DFT results

Within r²SCAN, Lu3Y5O12 (P1) is found to have a B/G of 2.24, a longitudinal sound velocity v_L of 6.10 km/s, a transverse sound velocity of 3.23 km/s, a Debye-averaged speed of sound of 3.61 km/s, a Θ_D of 440 K and a theoretical minimum κ_L of 1.2 W m⁻¹ K⁻¹.
Within r²SCAN, Cs2NaCo(CN)6 (P21/c) is found to have an average Bader volume of Cs of 40.2 Å³, an average Bader volume of Na of 8.6 Å³, an average Bader volume of Co of 7.7 Å³, an average Bader volume of C of 10.5 Å³ and an average Bader volume of N of 23.9 Å³.
Within r²SCAN, Mo2TiSiC4 (P3m1) is found to have a cell volume per atom of 12.2 Å^3/atom.
Within r²SCAN+U+rVV10, C3H7CoNO7 (P212121) is found to have an average spin moment per Co atom including induced moments of 3 Bohr magnetons.
Interstitial H in Hf2ON2 (I4/mmm) was studied in r²SCAN with HSE06 band edges, where its charge-state transition level (-1/+1) referenced to the VBM equals 2.31 eV and its charge-state transition level (-1/+1) under the CBM equals 0.72 eV.
Within r²SCAN, Sc4PdPtCu2 (R-3m) is found to have a C_abs/V of a small sphere in water (400–700 nm) of 29 μm²/μm³ and a C_abs/V of a small sphere in water (700–1350 nm) of 7.2 μm²/μm³.
Experimentally, LiTaO3 (R3c) has a bulk modulus of 126.36 GPa (trigonal, 298 K, Hill average of measured adiabatic single-crystal elastic constants). LiNbO3-type lithium tantalate was studied in r²SCAN, where its bulk modulus K equals 133 GPa.
Within r²SCAN, AuAl (P-6m2) is found to have a unit cell dimension a of 3.931 Å and a c-axis lattice parameter of 2.783 Å.
Within r²SCAN, Y6Sc2Zn (P42/mnm) is found to have an Y 4d contribution to N(E_F) in states per eV per Y atom of 1.12, a Sc 3d contribution to N(E_F) in states per eV per Sc atom of 1.08 and a Zn 3d contribution to N(E_F) in states per eV per Zn atom of 0.026.
lithium lutetium fluoride (I41/a) was studied in r²SCAN, where its cell volume per atom equals 11.4 Å^3/atom.
IrAu2Zn3 (Cmmm) was studied in r²SCAN, where its product of resistivity and electron mean free path along the least favourable axis equals 16.1 ×10⁻¹⁶ Ω m².
Within r²SCAN+rVV10, amorphous Ge22Te78 oxide (remark: a learned potential made the glass; this method failed its lab check; its conductivities tend to be low) is found to have a 600 K thermal conductivity by the Allen-Feldman (AF) method of 0.562 W m⁻¹ K⁻¹.
SnBeSeTe (P63mc) was studied in GGA-PBEsol (remark: doubtful: it includes the strain energy of another functional's geometry), where its heat of formation equals -0.29 eV/atom.
Within r²SCAN, Cs2Al2P2S (C2/m) (remark: without LO-TO splitting) is found to have an ω_max(Γ) of 436 cm-1.
Ni2CuIn2 (P3m1) was studied in r²SCAN, where its bulk modulus K equals 120 GPa.
Within GGA-PBEsol, Ba4Hf3PbO12 (P4/mmm) is found to have a heat of formation of -3.01 eV/atom.
Within r²SCAN+rVV10, Y6Sb3As2Te (C2/m) is found to have an imaginary part of the dielectric constant due to interband transitions at 3 eV of 11 and an imaginary part of the dielectric constant due to interband transitions at 5 eV of 10.
Mn5W(PO4)6 (P1) was studied in r²SCAN+U, where its tungsten electric field gradient (V_zz) equals -10.8 ×10²¹ V/m² and its electric field gradient asymmetry η at the tungsten nucleus equals 0.66.
Within HSE06 + SOC, electrons in BaHfSi3O9 (P-6c2) is found to have a maximum PF/τ at 300 K of 8.0 ×10¹⁰ W/(m K² s), a maximum PF/τ at 600 K of 17 ×10¹⁰ W/(m K² s) and a maximum PF/τ at 900 K of 28 ×10¹⁰ W/(m K² s).
Ti3V2W(PO4)6 (R3) was studied in r²SCAN+U and HSE06, where its high-frequency dielectric constant equals 3.68, its ionic contribution to the dielectric constant equals 5.53, its refractive index n equals 1.92, its linear birefringence equals 0.230, its sub-gap reflectivity R equals 0.099 and its high-frequency polarizability α_∞ equals 50.6 Å³ per formula unit.
the junction between BaHfxTi1−xO3 (x = 0.75) and LaxY1−xScO3 (x = 0.5), (001) orientation, at the in-plane lattice constant of PrScO3 was studied in a dielectric-dependent hybrid + SOC, where its hole barrier from BaHf0.75Ti0.25O3 into La0.5Y0.5ScO3 equals -0.112 eV, its calculated band gap E_g of BaHf0.75Ti0.25O3 equals 4.53 eV and its calculated band gap E_g of La0.5Y0.5ScO3 equals 6.23 eV.
Ba3Hf2O7 (I4/mmm) was studied in r²SCAN0, where its static k value equals 26.5.
Within r²SCAN, Ca2YN2 (R-3m) is found to have a net magnetic moment μ of 0.00 μB per atom.
Within r²SCAN, ScMnAl (Imma) is found to have a bulk modulus K of 80 GPa.